DFT results

compound	space group	theory	result
SiSn	Cm, monoclinic	PET-MAD-S 1.6 (machine-learned potential)	unit cell volume 322.7 Å³; number of formula units Z 6
WSTe	R3m, rhombohedral	PET-MAD-S 1.6+D3(BJ) (machine-learned potential)	cell volume V (hexagonal axes, 9 atoms) 190.1 Å³
HfTi2Sb	Cmcm	DFT-PBEsol	unit cell volume 303.5 Å³; number of formula units Z 4
Pd3CuZn2	P4/mmm	DFT-r2SCAN	unit cell volume 81.86 Å³; number of atoms in the cell 6
Ta2V2Si4Sb3P	I4mm, tetragonal	DFT-r2SCAN	unit cell volume 397.4 Å³; number of atoms in the cell 24; volume per atom 16.56 Å³
DyHoO2Te	P21/m	DFT-r2SCAN	volume of the conventional unit cell 200.6 Å³; number of atoms in the cell 10
BiAsSe3	Pnma	r²SCAN+D4	conventional cell volume 545.0 Å³; number of atoms in the cell 20
CsLi2Sb	R-3m, rhombohedral	PBEsol+D3(BJ)	unit cell volume (hexagonal axes, 12 atoms) 351.6 Å³; volume per atom 29.30 Å³
HfCr6Ge6	P6/mmm	DFT-PBE	cell volume (13 atoms) 182.4 Å³
RbLiAg2Se2	C2/m	DFT-PBEsol	volume of the unit cell 363.6 Å³; number of formula units Z 2; volume per atom 30.30 Å³
hcp Ir	P63/mmc	RPBE	volume of the conventional unit cell (2 atoms) 29.58 Å³
UBi2O6	P-3m1, trigonal	r²SCAN+D4	volume of the conventional unit cell (9 atoms) 124.1 Å³
LaY4	I4/m, tetragonal	r²SCAN+SOC	unit cell volume 341.3 Å³; number of atoms in the cell 10
ScTa3Ag4	I4mm, tetragonal	DFT-HSE06	unit-cell volume 288.4 Å³; number of formula units Z 2
BeSiN2	P-3m1	r²SCAN+rVV10	unit cell volume (8 atoms) 69.84 Å³; volume per atom 8.730 Å³
SrFe2C2	I4/mmm, tetragonal	HISS	unit cell volume (10 atoms) 124.8 Å³